Simulation summary

Formula & Space group & System & Functional & Remark & Result \\
\hline
orthorhombic Ga2Ta & No. 63 & - & DFT (r2SCAN) & - & formation enthalpy -0.23 eV/atom \\
NbN(100) (Fm-3m) deposited on BN(0001) (P6_3/mmc), fit 2 & - & - & r2SCAN+rVV10 with HSE06 band edges & this method failed a lab check: a barrier's change between two metals on one substrate & electron injection barrier 1.44 eV; hole injection barrier 4.08 eV \\
Co2CuGe3 & Pnma & - & DFT (r2SCAN) & - & formation enthalpy -0.02 eV/atom \\
hexagonal La2Si3Zn & No. 187 & - & DFT (r2SCAN) & - & ⟨q_Bader⟩(La) 1.43 e; ⟨q_Bader⟩(Zn) -0.37 e; ⟨q_Bader⟩(Si) -0.83 e \\
LiRhO2(0001) (R-3m) on a TaBO4(100) (I4_1/amd) substrate & - & - & r2SCAN+rVV10 & - & W_sep 0.996 J/m²; minimum atom–atom distance between film and substrate 2.05 Å; interface dipole barrier -1.33 eV \\
orthorhombic H2Se & No. 57 & - & r2SCAN+rVV10 & - & H–Se nearest-neighbor distance 1.48 Å \\
orthorhombic Nb2O14S3 & No. 33 & Nb_i & r2SCAN with HSE06 band edges & further charges may be stable & N_unpaired (q = +5) 0.00; N_unpaired (q = +3) 0.00; N_unpaired (q = +2) 1 \\
monoclinic Fe3IrNi4 & No. 12 & - & DFT (r2SCAN) & - & bulk modulus B0 215 GPa \\
rhombohedral Br6In2Pb & No. 146 & - & r2SCAN+rVV10 & - & Br 4p PDOS per atom integrated over occupied states 5.3; Br 4p-band center vs. VBM (occupied states) -2.20 eV \\
tetragonal Al3CoTi2 & No. 123 & using the Mn2CoAl3 cell parameters & HISS & - & computed bandgap 0.00 eV \\
orthorhombic Ba2BiMnSe5 & No. 36 & - & r2SCAN+rVV10 & - & computed energy gap Eg in the insulating spin channel 1.99 eV \\
monoclinic LuMoO4 & No. 13 & without spin polarization & DFT (r2SCAN) & - & formation enthalpy -2.84 eV/atom \\
La(CN2)F & Cmcm & interstitial F & r2SCAN with HSE06 band edges & - & acceptor ionization energy (0/-1) 0.28 eV; (0/-1) defect level below the bottom of the conduction band 3.67 eV \\
Ca2NiTe4O10Cl2 & P-1 & - & r2SCAN+U & - & elastic tensor component C45 2.2 GPa; elastic tensor component C46 5.7 GPa; elastic tensor component C56 4.6 GPa \\
monoclinic Cd2CeMnO6 & No. 14 & - & r2SCAN+U shifted to the HSE06 gap & - & refractive index n for 589 nm light polarised at 16° to the c axis 2.43; n(589 nm) at 19° from the a axis 2.48; refractive index at 589 nm for light polarized along b 2.49 \\
tetragonal Au6CuPt & No. 123 & - & DFT (r2SCAN) & metallic, and in good metals electrons carry most of the heat & K/μ 6.72; compressional wave velocity 3.33 km s⁻¹; transverse sound velocity 1.17 km s⁻¹; average sound velocity 1.33 km s⁻¹; Debye temperature 156 K; κ_min 0.49 W m⁻¹ K⁻¹ \\
hexagonal Ag2BaPt3 & No. 191 & - & DFT (r2SCAN) & - & atomic volume 20.2 Å^3/atom \\
triclinic ordered InP0.75Sb0.25 & No. 1 & Ge_Sb (site 1 of 2), 1 in every 4 substituted & mBEEF & - & computed E_LUMO − E_HOMO 0.000 eV \\
monoclinic Al2SSeTe & No. 8 & - & SevenNet-l3i5 (machine-learned potential) & - & atomic volume 27.4 Å^3/atom \\
Rb2LiVCl6 & C2/m & - & r2SCAN+U & - & V–Cl nearest-neighbor distance 2.39 Å; Li–Cl nearest-neighbor distance 2.53 Å; Rb–Cl nearest-neighbor distance 3.52 Å \\
2H-WSe2 & P63/mmc & vacancy of Se next to a vacancy of W & hybrid DFT (HSE06) & a lower state of v_Se–v_W(-1) may be missing & binding energy Eb (Fermi level in the middle of the gap, positive means attraction) 2.24 eV \\
trigonal CGaNV3 & No. 164 & - & DFT (r2SCAN) & - & DOS at EF 0.51 per eV per atom \\
tetragonal Ca2Ga4Ir3Mn & No. 115 & - & DFT (r2SCAN) & - & calcium electric field gradient (Vzz) 1.95 ×10²¹ V/m²; asymmetry parameter of the electric field gradient at Ca 0.11; Ca quadrupolar coupling constant CQ (absolute value) 1.93 MHz; highest nuclear quadrupole resonance frequency of calcium 0.413 MHz; manganese electric field gradient (Vzz) 5.36 ×10²¹ V/m²; asymmetry parameter of the electric field gradient at Mn 0.23 \\
orthorhombic CaGeO4Zn & No. 63 & - & hybrid DFT (HSE06) & - & electronic contribution to the dielectric constant 3.18; real part of the refractive index 1.78; n_max − n_min 0.083; electronic zero-frequency reflectivity R(0) 0.079; electronic polarizability 9.00 Å³ per formula unit \\